DFT results

ordered Hf0.75Ti0.25Si (Pm) by r²SCAN → E_hull 15 meV/atom, cohesive energy per atom 6.13 eV atom⁻¹, DOS(EF) 0.21 per eV per atom, bare linear specific-heat coefficient γb 0.98 mJ/(mol K²), crystallographic density Dx 8.79 g cm⁻³, ΔEf with SOC -0.831 eV atom⁻¹
ScTaSi2O8 (I-4m2) by r²SCAN → vibrational entropy at 50 K 5 J/(mol K), vibrational entropy at 100 K 29 J/(mol K), vibrational entropy at 200 K 98 J/(mol K), vibrational entropy at 298 K 167 J/(mol K), vibrational entropy at 600 K 330 J/(mol K), vibrational entropy at 1000 K 469 J/(mol K)
Cr8Co (I4/mmm) by PBEsol+DMFT → electronic specific heat coefficient 56.853 mJ/(mol K²)
Zr3CoNiAuAl3 (P-6) by r²SCAN → E_hull 0.0 meV/atom, cohesive energy per atom 5.18 eV atom⁻¹, DOS(EF) 0.33 per eV per atom, bare linear specific-heat coefficient γb 6.93 mJ/(mol K²), crystallographic density Dx 7.41 g cm⁻³, ΔEf with SOC -0.677 eV atom⁻¹
K2NiCl4 (P4/mmm) by r²SCAN → wavenumber of the lowest-lying optical phonon at the Brillouin zone centre (negative if imaginary) 91.52 cm-1, average linear CTE at 300 K 35.08 ppm/°C, linear thermal expansivity normal to the c-axis at 300 K 23.27 ppm/°C, c-axis coefficient of thermal expansion (CTE) at 300 K 58.70 ppm/°C, Grüneisen coefficient at a temperature of 300 K 1.220, constant-pressure heat capacity (Cp) at 300 K 170.45 J/(mol K)
rutile VO2 (P42/mnm) by PBEsol+DMFT → electronic specific heat coefficient 21.348 mJ/(mol K²)
CaAl5 (P6/mmm) by r²SCAN → E_hull 41 meV/atom, cohesive energy per atom 3.48 eV atom⁻¹, DOS(EF) 0.36 per eV per atom, bare linear specific-heat coefficient γb 5.16 mJ/(mol K²), crystallographic density Dx 2.46 g cm⁻³
Mg4TiN4 (P-1) by r²SCAN, harmonic, at constant volume → molar heat capacity at constant volume at 298 K (harmonic, r²SCAN) 163.8 J/(mol K)
Mg2Pd2Zn15 (R-3m) by r²SCAN → E_hull 69 meV/atom, cohesive energy per atom 1.93 eV atom⁻¹, DOS(EF) 0.22 per eV per atom, bare linear specific-heat coefficient γb 9.7 mJ/(mol K²), crystallographic density Dx 7.19 g cm⁻³
Ru2Si (C2/m) by r²SCAN → E_hull 61 meV/atom, cohesive energy per atom 6.13 eV atom⁻¹, DOS(EF) 0.61 per eV per atom, bare linear specific-heat coefficient γb 4.35 mJ/(mol K²), crystallographic density Dx 9.85 g cm⁻³ [lab value: Ru2Si (orthorhombic, Pnma): density 9.75 g/cm³]
LaY2In (Immm) by r²SCAN → E_hull 73 meV/atom, cohesive energy per atom 3.95 eV atom⁻¹, DOS(EF) 1.13 per eV per atom, bare linear specific-heat coefficient γb 10.68 mJ/(mol K²), crystallographic density Dx 5.59 g cm⁻³
SrAu2F8 (I-4) by r²SCAN → Cv (T = 50 K) 74 J/(mol K), Cv (T = 100 K) 136 J/(mol K), Cv (T = 200 K) 201 J/(mol K), Cv (T = 298 K) 231 J/(mol K), Cv (T = 600 K) 262 J/(mol K), Cv (T = 1000 K) 270 J/(mol K)
ScZn2Si2 (C2/m) by r²SCAN → E_hull 102 meV/atom, cohesive energy per atom 3.53 eV atom⁻¹, DOS(EF) 0.24 per eV per atom, bare linear specific-heat coefficient γb 2.75 mJ/(mol K²), crystallographic density Dx 4.58 g cm⁻³
CaGaGe3 (P21/m) by r²SCAN → E_hull 112 meV/atom, cohesive energy per atom 3.58 eV atom⁻¹, DOS(EF) 0.20 per eV per atom, bare linear specific-heat coefficient γb 2.40 mJ/(mol K²), crystallographic density Dx 4.81 g cm⁻³
Tb2Rh3Ge5 (Ibam) by r²SCAN → E_hull 0.0 meV/atom, DOS(EF) 0.46 per eV per atom, bare linear specific-heat coefficient γb 10.8 mJ/(mol K²), crystallographic density Dx 9.27 g cm⁻³, total magnetic moment μ_tot excluding 4f electrons 0.10 μB per formula unit
Pd5Zn2Si (Pbam) by r²SCAN → E_hull 0.0 meV/atom, cohesive energy per atom 4.12 eV atom⁻¹, DOS(EF) 0.23 per eV per atom, bare linear specific-heat coefficient γb 4.40 mJ/(mol K²), crystallographic density Dx 10.18 g cm⁻³